Simulation summary

Task: estimate the optB88-vdW result for LaCdIn₅ (space group P4/mmm).
Answer: bulk modulus 42 GPa

Task: estimate the DFT-PBEsol result for Ta2VC2Si (space group I4mm).
Answer: lowest optical phonon at the zone centre (negative if imaginary) 80.80 cm⁻¹